Computed values

ZnFe4Y (space group F-43m, #216) by r2SCAN → imaginary part of the dielectric constant due to interband transitions at 0.5 eV 82, imaginary part of the dielectric constant due to interband transitions at 0.75 eV 66, imaginary part of the dielectric constant due to interband transitions at 1 eV 61, imaginary part of the dielectric constant due to interband transitions at 1.25 eV 30, imaginary part of the dielectric constant due to interband transitions at 1.5 eV 29, imaginary part of the dielectric constant due to interband transitions at 2 eV 18